DFT results

Rb2PtAs2 (Cmcm) by r2SCAN+rVV10 → nearest-neighbour spacing d(As–As) 2.42 Å, first-neighbor distance r(Pt–As) 2.51 Å, first-neighbor distance r(Rb–Pt) 3.37 Å, first-neighbor distance r(Rb–As) 3.46 Å
ScTi5N6 (C2/m) by r²SCAN → first-neighbor distance r(Ti–N) 2.10 Å, first-neighbor distance r(Sc–N) 2.16 Å
PdSe2 (Pbcn) by r²SCAN → nearest-neighbour spacing d(Se–Se) 2.49 Å, first-neighbor distance r(Pd–Se) 2.57 Å
Mg2IrAg (P4/mmm) by r²SCAN → first-neighbor distance r(Mg–Ir) 2.67 Å, first-neighbor distance r(Mg–Ag) 2.87 Å
SrHf4Te8 (C2/m) by r2SCAN+rVV10 → first-neighbor distance r(Hf–Te) 2.87 Å, first-neighbor distance r(Sr–Te) 3.23 Å
Mg2PtIn (P4/mmm) by r²SCAN → first-neighbor distance r(Mg–Pt) 2.72 Å, nearest-neighbour spacing d(In–In) 3.09 Å
In2Mo2O7(SeO3)2·H2O (C2/c) by r²SCAN → first-neighbor distance r(H–O) 0.98 Å, first-neighbor distance r(Mo–O) 1.69 Å, first-neighbor distance r(Se–O) 1.69 Å, first-neighbor distance r(In–O) 2.09 Å
Ca2HfO4 (Pbam) by r²SCAN → first-neighbor distance r(Hf–O) 2.06 Å, first-neighbor distance r(Ca–O) 2.35 Å
NiIr5 (Cm) by r²SCAN → nearest-neighbour spacing d(Ir–Ir) 2.64 Å, first-neighbor distance r(Ni–Ir) 2.65 Å
Cs2FeSe2 (Ibam) by r2SCAN+rVV10 → first-neighbor distance r(Fe–Se) 2.48 Å, first-neighbor distance r(Cs–Se) 3.52 Å
Fe10GaB3 (Fm-3m) by r²SCAN → first-neighbor distance r(Fe–B) 2.10 Å, first-neighbor distance r(Fe–Ga) 2.49 Å
ScPd7P2 (I4/mmm) by r²SCAN → first-neighbor distance r(Pd–P) 2.39 Å, first-neighbor distance r(Sc–Pd) 2.81 Å
BaNiN (P4/mmm) by r²SCAN → first-neighbor distance r(Ni–N) 1.74 Å, first-neighbor distance r(Ba–N) 2.90 Å
Cs2MnZrS4 (Fddd) by r2SCAN+rVV10 → first-neighbor distance r(Zr–S) 2.40 Å, first-neighbor distance r(Mn–S) 2.41 Å, first-neighbor distance r(Cs–S) 3.70 Å
Sc2CoAs (P21/m) by r²SCAN → first-neighbor distance r(Co–As) 2.49 Å, first-neighbor distance r(Sc–Co) 2.61 Å
BaCaMg2Ga2 (P-3m1) by r²SCAN → first-neighbor distance r(Mg–Ga) 2.82 Å, first-neighbor distance r(Ca–Mg) 3.19 Å, first-neighbor distance r(Ba–Ga) 3.74 Å
CaCu2Ga2 (P4/nmm) by r²SCAN → first-neighbor distance r(Cu–Ga) 2.43 Å, first-neighbor distance r(Ca–Cu) 3.16 Å
C10H28Co2N2O18 (P-1) by r2SCAN+U+rVV10 → first-neighbor distance r(H–O) 0.97 Å, first-neighbor distance r(H–C) 1.09 Å, first-neighbor distance r(C–O) 1.25 Å, first-neighbor distance r(N–O) 1.40 Å, first-neighbor distance r(Co–O) 2.05 Å
NaTcRhP2 (I-4m2) by r²SCAN → first-neighbor distance r(Rh–P) 2.33 Å, first-neighbor distance r(Tc–P) 2.33 Å, first-neighbor distance r(Na–P) 3.12 Å
Li4Mn(BO3)2 (Pnnm) by r2SCAN+U → first-neighbor distance r(B–O) 1.36 Å, first-neighbor distance r(Li–O) 1.88 Å, first-neighbor distance r(Mn–O) 2.19 Å
ScMgZnAl (Pmmm) by r²SCAN → first-neighbor distance r(Mg–Zn) 2.88 Å, first-neighbor distance r(Sc–Al) 2.88 Å
Ba3GeO (Pm-3m) by r2SCAN+rVV10 → first-neighbor distance r(Ba–O) 2.67 Å, first-neighbor distance r(Ba–Ge) 3.78 Å
Au3Ge4 (C2/m) by r²SCAN → first-neighbor distance r(Au–Ge) 2.56 Å
MnHf3N4 (I4/mmm) by r²SCAN → first-neighbor distance r(Hf–N) 2.23 Å, first-neighbor distance r(Mn–N) 2.24 Å